amorphous As50Te42Se8 | r2SCAN+rVV10 (remark: a learned potential made the glass; its conductivities tend to be high) | Cahill-Pohl minimum thermal conductivity at 300 K 0.26 W/(m K) | high-temperature limit of the Cahill-Pohl minimum thermal conductivity 0.26 W/(m K) | P-wave velocity V$_{P}$ 2.22 km/s | transverse speed of sound 1.21 km/s
glassy 90.7SiO$_{2}$-9.3La$_{2}$O$_{3}$ (mol%) | r2SCAN+rVV10 (remark: a learned potential made the glass) | Cahill-Pohl minimum thermal conductivity at 300 K 0.93 W/(m K) | high-temperature limit of the Cahill-Pohl minimum thermal conductivity 1.0 W/(m K) | P-wave velocity V$_{P}$ 5.20 km/s | transverse speed of sound 2.98 km/s
glassy Si$_{52}$N$_{38}$O$_{10}$ (2.454 g/cm3) | r2SCAN+rVV10 (remark: a learned potential made the glass) | Cahill-Pohl minimum thermal conductivity at 300 K 1.3 W/(m K) | high-temperature limit of the Cahill-Pohl minimum thermal conductivity 1.7 W/(m K) | P-wave velocity V$_{P}$ 8.30 km/s | transverse speed of sound 5.00 km/s
glassy 72HfO$_{2}$-28WO$_{3}$ (mol%) | r2SCAN+rVV10 (remark: a learned potential made the glass) | Cahill-Pohl minimum thermal conductivity at 300 K 0.80 W/(m K) | high-temperature limit of the Cahill-Pohl minimum thermal conductivity 0.87 W/(m K) | P-wave velocity V$_{P}$ 4.21 km/s | transverse speed of sound 2.30 km/s
glassy 75HfO$_{2}$-25Y$_{2}$O$_{3}$ (mol%) | r2SCAN+rVV10 (remark: a learned potential made the glass) | Cahill-Pohl minimum thermal conductivity at 300 K 0.89 W/(m K) | high-temperature limit of the Cahill-Pohl minimum thermal conductivity 0.98 W/(m K) | P-wave velocity V$_{P}$ 4.84 km/s | transverse speed of sound 2.44 km/s
glassy 43.9Ta$_{2}$O$_{5}$-56.1GeO$_{2}$ (mol%) | r2SCAN+rVV10 (remark: a learned potential made the glass) | Cahill-Pohl minimum thermal conductivity at 300 K 0.74 W/(m K) | high-temperature limit of the Cahill-Pohl minimum thermal conductivity 0.79 W/(m K) | P-wave velocity V$_{P}$ 3.96 km/s | transverse speed of sound 2.22 km/s
amorphous Ti68Nb32 oxide | r2SCAN+rVV10 (remark: a learned potential made the glass) | Cahill-Pohl minimum thermal conductivity at 300 K 1.1 W/(m K) | high-temperature limit of the Cahill-Pohl minimum thermal conductivity 1.3 W/(m K) | P-wave velocity V$_{P}$ 5.82 km/s | transverse speed of sound 3.13 km/s
glassy 48PbO-52TeO$_{2}$ (mol%) | r2SCAN+rVV10 (remark: a learned potential made the glass) | Cahill-Pohl minimum thermal conductivity at 300 K 0.37 W/(m K) | high-temperature limit of the Cahill-Pohl minimum thermal conductivity 0.38 W/(m K) | P-wave velocity V$_{P}$ 2.34 km/s | transverse speed of sound 1.23 km/s
glassy Sb$_{53}$Te$_{26}$Se$_{21}$ | r2SCAN+rVV10 (remark: a learned potential made the glass; its conductivities tend to be high) | Cahill-Pohl minimum thermal conductivity at 300 K 0.25 W/(m K) | high-temperature limit of the Cahill-Pohl minimum thermal conductivity 0.25 W/(m K) | P-wave velocity V$_{P}$ 2.28 km/s | transverse speed of sound 1.19 km/s
glassy 88.3SnO$_{2}$-11.7Al$_{2}$O$_{3}$ (mol%) | r2SCAN+rVV10 (remark: a learned potential made the glass) | Cahill-Pohl minimum thermal conductivity at 300 K 1.0 W/(m K) | high-temperature limit of the Cahill-Pohl minimum thermal conductivity 1.2 W/(m K) | P-wave velocity V$_{P}$ 5.47 km/s | transverse speed of sound 2.84 km/s
glassy 44.4In$_{2}$O$_{3}$-51.9SnO$_{2}$-3.7Ga$_{2}$O$_{3}$ (mol%) | r2SCAN+rVV10 (remark: a learned potential made the glass) | Cahill-Pohl minimum thermal conductivity at 300 K 0.91 W/(m K) | high-temperature limit of the Cahill-Pohl minimum thermal conductivity 1.0 W/(m K) | P-wave velocity V$_{P}$ 5.08 km/s | transverse speed of sound 2.55 km/s
amorphous Zr53Hf40La7 oxynitride with 50% N | r2SCAN+rVV10 (remark: a learned potential made the glass) | Cahill-Pohl minimum thermal conductivity at 300 K 0.95 W/(m K) | high-temperature limit of the Cahill-Pohl minimum thermal conductivity 1.1 W/(m K) | P-wave velocity V$_{P}$ 5.30 km/s | transverse speed of sound 2.73 km/s
glassy Si$_{0.75}$Ba$_{0.25}$O$_{0.683}$N$_{0.711}$ | r2SCAN+rVV10 (remark: a learned potential made the glass) | Cahill-Pohl minimum thermal conductivity at 300 K 1.0 W/(m K) | high-temperature limit of the Cahill-Pohl minimum thermal conductivity 1.2 W/(m K) | P-wave velocity V$_{P}$ 5.79 km/s | transverse speed of sound 3.25 km/s
glassy 59.1SnO$_{2}$-13.6Ga$_{2}$O$_{3}$-27.3ZnO (mol%) | r2SCAN+rVV10 (remark: a learned potential made the glass) | Cahill-Pohl minimum thermal conductivity at 300 K 1.0 W/(m K) | high-temperature limit of the Cahill-Pohl minimum thermal conductivity 1.1 W/(m K) | P-wave velocity V$_{P}$ 5.37 km/s | transverse speed of sound 2.75 km/s
amorphous Si11Se89 | r2SCAN+rVV10 (remark: a learned potential made the glass; its conductivities tend to be high) | Cahill-Pohl minimum thermal conductivity at 300 K 0.23 W/(m K) | high-temperature limit of the Cahill-Pohl minimum thermal conductivity 0.24 W/(m K) | P-wave velocity V$_{P}$ 2.02 km/s | transverse speed of sound 1.08 km/s
amorphous Hf89Al11 oxide | r2SCAN+rVV10 (remark: a learned potential made the glass) | Cahill-Pohl minimum thermal conductivity at 300 K 0.91 W/(m K) | high-temperature limit of the Cahill-Pohl minimum thermal conductivity 1.0 W/(m K) | P-wave velocity V$_{P}$ 4.73 km/s | transverse speed of sound 2.46 km/s